Computed values

Task: estimate the MACE-MPA-0 (machine-learned potential) result for Ta11Cr in Cmmm, no. 65.
Answer: volume of the conventional unit cell 423.2 Å³ and number of formula units Z 2

Q: What does GFN1-xTB (tight binding) give for Ge5Sn3 in Pmm2, no. 25?
A: The volume of the conventional unit cell (8 atoms) is 216.8 Å³ and the volume per atom is 27.10 Å³.